ThCr2Si2-type YIr₂Si₂, neutral yttrium vacancy, Y-rich growth conditions by DFT (r2SCAN) → formation energy E_f 4.3 eV
GaAl₇N₈ (Fmm2), neutral gallium antisite on the aluminum site (site 3 of 4), 64-atom supercell, elemental reference states by DFT (LDA) (remark: doubtful: it includes the strain energy of another functional's geometry) → formation energy E_f 2.4 eV
SnSiGe₂ (C222), neutral tin antisite on the germanium site (site 1 of 2), 24-atom supercell, elemental reference states by SCAN+rVV10 (remark: doubtful: it includes the strain energy of another functional's geometry) → formation energy E_f 0.3 eV
HfAuCu₄ (F4̄3m), neutral gold vacancy, 24-atom supercell, elemental reference states by hybrid DFT (HSE06) (remark: doubtful: it includes the strain energy of another functional's geometry) → formation energy E_f 3.0 eV
SrCaCr₂O₈ (I4̄m2), neutral chromium vacancy (site 1 of 2), 36-atom supercell, elemental reference states by DFT (r2SCAN) → formation energy E_f 15.5 eV
Pt5InP (P4/mmm), neutral Pt vacancy, site 1a at 0 0 0, Pt-rich by DFT (r2SCAN) → formation energy E_f 0.7 eV
La₃IrO₇ (Cmcm), neutral lanthanum vacancy, 4a site (0, 0, 0), La-rich conditions by DFT (r2SCAN) (remark: Another defect let the crystal relax to a form that is 4 meV per atom lower, so the crystal is unstable at 0 K) → formation energy E_f 10.4 eV
CaLaAuCu (F-43m), neutral La-on-Au antisite, 32-atom cell, from the pure elements by hybrid DFT (HSE06) (remark: doubtful: it includes the strain energy of another functional's geometry) → formation energy E_f 3.4 eV
AgF₂H (R3̄m), neutral hydrogen vacancy, 32-atom supercell, elemental reference states by DFT (r2SCAN) → formation energy E_f 2.2 eV
MgCuAl₂ (Cmcm), neutral copper vacancy, Cu-rich growth conditions by DFT (r2SCAN) → formation energy E_f 1.3 eV
La₂AgBi (P4/mmm), neutral silver antisite on the lanthanum site, 32-atom supercell, elemental reference states by DFT (r2SCAN) → formation energy E_f 1.4 eV
CaCoGa₄ (Pmma), neutral calcium vacancy, 24-atom supercell, elemental reference states by PET-OMat-S (machine-learned potential) → formation energy E_f 2.4 eV